Calculated properties

tetragonal BeZn3Se4 [I-42m], n-type carriers / HSE06 + SOC / Seebeck coefficient at 900 K (doping 1e+18 per cm³): -408 μV/K / Seebeck coefficient at 900 K (doping 1e+19 per cm³): -218 μV/K / Seebeck coefficient at 900 K (doping 1e+20 per cm³): -80 μV/K
Ca3Ni3(AsO4)4 [P21/c] / HSE06 hybrid DFT / calculated least direct gap: 3.86 eV
tetragonal In3AgAs2S2 [P-4m2] / HSE06 hybrid DFT / calculated least direct gap: 0.68 eV / calculated band gap with spin-orbit coupling: 0.62 eV / calculated least direct gap with spin-orbit coupling: 0.62 eV
trigonal Pt3NiCo2 [P-3m1], (0001) surface plane / r2SCAN meta-GGA / work function: 4.88 eV
monoclinic BiHgSb [C2/m] / r2SCAN+rVV10 / absorption of a small sphere in water (400 to 700 nm): 11 μm²/μm³ / absorption of a small sphere in water (700 to 1350 nm): 1.1 μm²/μm³
hexagonal CsNpO5C [P63/mmc] / r2SCAN meta-GGA / nearest neighbours (C–O): 1.28 Å / nearest neighbours (Np–O): 1.82 Å / nearest neighbours (Cs–O): 3.20 Å
TmTl [Pm-3m], (100) surface, ending in half a plane of Tm over Tl / r2SCAN meta-GGA / outer atoms move out from slab middle (Tm): -0.38 Å
triclinic ordered Ge0.0625Si0.9375 [P1] / r2SCAN meta-GGA / elastic constant (C44): 56.5 GPa / elastic constant (C55): 76.9 GPa / elastic constant (C66): 74.6 GPa / elastic constant (C14): -5.0 GPa / elastic constant (C15): -8.4 GPa / elastic constant (C16): -10.6 GPa
orthorhombic ordered Mg0.5Cd0.5Se [Pna21], temperature: 900, bands: hse06, carriers: electrons, doping: 19 / r2SCAN's bands fitted to HSE06's (with spin-orbit coupling) / band gap of the bands used, in HSE06 with spin-orbit coupling: 2.46 eV
rhombohedral ZrY2CaO6 [R3], V_Zr defect / r2SCAN with HSE06 band edges / transition level above valence band (-1/-2): 1.80 eV / transition level below conduction band (-1/-2): 4.43 eV / transition level above valence band (-3/-4): 2.50 eV / transition level below conduction band (-3/-4): 3.73 eV
amorphous Al70Si30 oxynitride with 39% N / r2SCAN+rVV10 (remark: a learned potential made the glass) / mean Born charge (Al): 2.77 e / mean Born charge (N): -2.25 e / mean Born charge (O): -1.96 e / mean Born charge (Si): 3.09 e
orthorhombic silver difluoride (AgF2) [Immm] / r2SCAN+D3(BJ) / longest distance from Ag to its first shell of neighbours: 2.119 Å
D022 vanadium trialuminide [I4/mmm] / DFT (PBEsol) / lattice constant a: 3.738 Å / lattice constant c: 8.246 Å [measured: a = 3.78, c = 8.321 Å (D022)]
monoclinic SnAg2Au2 [C2/c] / r2SCAN meta-GGA / volume: 18.6 Å³ per atom
hexagonal barium monoxide (BaO) [P63mc] / r2SCAN+rVV10 / density: 5.325 g/cm³ / mean distance to the nearest neighbour: 2.561 Å / lattice constant a: 4.452 Å / lattice constant c: 11.14 Å / mean distance from the Ba site to its 4 nearest neighbours: 2.593 Å [measured: BaO (rock salt, Fm-3m): density 5.992 g/cm³ (298 K, X-ray density)]
rhombohedral Sc8GeAs3Te4 [R-3m] / r2SCAN meta-GGA / shear modulus: 51.1 GPa / Young's modulus: 125 GPa / Poisson ratio: 0.23 / density: 5.26 g/cm³ / hydrostatic bulk modulus: 77.0 GPa / universal anisotropy index: 0.43
C7H3NO4Zn [Pna21] / r2SCAN+rVV10 / bulk modulus: 29 GPa
(NOF2)(BF4) [P1] / r2SCAN+rVV10 / density: 2.49 g/cm³ / energy above competing phases: 53 meV/atom / cohesive energy: 3.82 eV/atom
tetragonal CoFe3V4 [P4/mmm] / r2SCAN meta-GGA / energy of formation: -0.06 eV per atom
Sr2ZnSnN [P21/m] / r2SCAN+rVV10 / permittivity at 633 nm (ε1): 4.8 / permittivity at 633 nm (ε2): 8.6
monoclinic OsKOF4 [C2/m] / r2SCAN meta-GGA / bulk modulus: 41 GPa
monoclinic magnesium germanium nitride (MgGeN2) [Cm], V_N defect, site 2a at 0.44 0 0.8 / HSE06 hybrid DFT (remark: further charges may be stable) / transition level above valence band (+1/0): 2.60 eV / transition level below conduction band (+1/0): 0.16 eV
Mo(110) on Ti-ended Ti2SC(0001) (211 MAX structure) / r2SCAN+rVV10 / work of separation: 4.62 J/m² / work of adhesion (at most twice the metal's surface energy): 4.62 J/m² / contact angle: 68 degrees / spacing: 2.39 Å
orthorhombic GaLiNa2P2 [Ibam] / r2SCAN meta-GGA / mean electron mass: 0.69 electron masses